[HSE06 with spin-orbit coupling] Bi3TeS2 in P-3m1: E_g,dir − E_g (HSE06+SOC) = 0.03 eV, spin–orbit lowering of the HSE06 gap E_g = -0.12 eV